AgCu5 [P4/mmm], +1.5% uniaxial strain along [110] by PET-OMAD-S (machine-learned potential) -> energy relative to the unstrained cell 0.878 meV/atom, uniaxial stress, positive in tension 1.475 GPa
celsian-type Al2BaGe2O8 by DFT-HSE06 -> electronic permittivity 2.61, refractive index 1.61, birefringence 0.016, reflectance below the gap 0.055, electronic polarisability 16.5 Å³ per formula unit
Ca3As4 [Fdd2], temp. 300 K by r2SCAN+rVV10 -> lattice thermal conductivity (a) 2.3 W/(m K), lattice thermal conductivity (b) 2.0 W/(m K), lattice thermal conductivity (c) 2.0 W/(m K)
NaGe(CO3)(PO4) [P21/m] by DFT-r2SCAN -> energy above hull 28 meV/atom, cohesive energy 5.20 eV/atom, density 3.12 g/cm³